DFT results

AgPd3O4 in Pm-3n by PBEsol -> net magnetic moment 0.00 μB per formula unit
Gd<sub>3</sub>Lu<sub>4</sub>ScH<sub>8</sub>O<sub>8</sub> in P-4, tetragonal by r2SCAN (remark: the magnetic order is undecided) -> net magnetic moment 7.00 μB per formula unit
Au<sub>2</sub>In<sub>2</sub>TeS<sub>3</sub> in C2, monoclinic by r2SCAN -> net magnetic moment 0.00 μB per formula unit
Li<sub>4</sub>Fe<sub>2</sub>Cr<sub>3</sub>Ti<sub>3</sub>O<sub>16</sub> in P1, triclinic by r2SCAN+U -> net magnetic moment 2.00 μB per formula unit